Computed values

r²SCAN+U+rVV10 run on MnNaICl2 [P21/m, no. 11] finished: magnetic moment per atom = 0.00 μB/atom
r²SCAN+rVV10 run on CoLa4N [C2/m, no. 12] finished: magnetic moment per atom = 0.07 μB/atom
r²SCAN run on GaInAg2Se4 [I-4, no. 82] finished: magnetic moment per atom = 0.00 μB/atom
r²SCAN run on ScLaSrSiO6 [R3, no. 146] finished: magnetic moment per atom = 0.00 μB/atom
r²SCAN+U run on CuCrTeO6 [P42nm] finished: magnetic moment per atom = 0.11 μB/atom
r²SCAN run on CoFe5V6 [Immm, no. 71] finished: magnetic moment per atom = 0.13 μB/atom
r²SCAN+rVV10 run on BiSc3Ba [I4/mmm, no. 139] finished: magnetic moment per atom = 0.15 μB/atom
r²SCAN run on Rh2PtLaO6 [Cmmm, no. 65] (remark: the magnetic order is undecided) finished: magnetic moment per atom = 0.05 μB/atom
r²SCAN run on OsYBa2O6 [Fm-3m, no. 225], (110) surface, 5.9 Å thick (remark: not the ground state) finished: magnetic moment per atom = 0.30 μB/atom
r²SCAN run on Na2OsO7 [P21, no. 4] finished: magnetic moment per atom = 0.20 μB/atom
r²SCAN run on Ga16Fe3Sc4 [P4/mmm, no. 123] finished: magnetic moment per atom = 0.00 μB/atom
r²SCAN run on Pt2ScTh [Fm-3m, no. 225] finished: magnetic moment per atom = 0.00 μB/atom
r²SCAN run on Fe7Co [I4/mmm] finished: magnetic moment per atom = 2.54 μB/atom
PBEsol+SOC run on MgGdCu2 [Fm-3m] finished: magnetic moment per atom = 1.82 μB/atom
r²SCAN+rVV10 run on Ba6GeO2 [C2/m] (remark: the magnetic order is undecided) finished: magnetic moment per atom = 0.00 μB/atom
HSE06 run on Hf4CaSr3O12 [Pm, no. 6] finished: magnetic moment per atom = 0.00 μB/atom
optB86b-vdW run on Ga2CdTe4 [R-3m, no. 166] finished: magnetic moment per atom = 0.00 μB/atom
r²SCAN run on Ni2FeGe [P4/mmm] finished: magnetic moment per atom = 0.00 μB/atom
PBEsol run on Sn4Ca2Eu [Immm, no. 71] finished: magnetic moment per atom = 1.00 μB/atom
HISS run on BiCo2O6 [P-31m, no. 162], (11-20) surface, 9.7 Å thick finished: magnetic moment per atom = 0.22 μB/atom
r²SCAN+rVV10 run on AlBS3 [Cc, no. 9] finished: magnetic moment per atom = 0.00 μB/atom
r²SCAN run on AgCuF3 [C2/m] finished: magnetic moment per atom = 0.00 μB/atom
r²SCAN+U+rVV10 run on FrKMnBr4 [P21/m] finished: magnetic moment per atom = 0.00 μB/atom
r²SCAN run on Ti2OF5 [Imm2] finished: magnetic moment per atom = 0.12 μB/atom
PBEsol run on Ce3CaSe4 [Cmmm, no. 65] finished: magnetic moment per atom = 0.36 μB/atom
r²SCANh run on TiNd2O5 [Pnma, no. 62] (remark: 4f moments left out) finished: magnetic moment per atom = 0.00 μB/atom
r²SCAN run on VEuNaO4 [Cmcm, no. 63] finished: magnetic moment per atom = 1.00 μB/atom
r²SCAN run on Sc5Ti [Cmmm] finished: magnetic moment per atom = 0.34 μB/atom
r²SCAN run on AuPd2Mn2 [C2/m, no. 12] finished: magnetic moment per atom = 0.00 μB/atom
r²SCAN run on Ru2AuYO6 [P1, no. 1] (remark: the magnetic order is undecided) finished: magnetic moment per atom = 0.02 μB/atom
r²SCAN run on TaNp2Na3N6 [C2/m, no. 12] finished: magnetic moment per atom = 0.33 μB/atom
r²SCAN run on Li3VO4 [Pmn21] finished: magnetic moment per atom = 0.00 μB/atom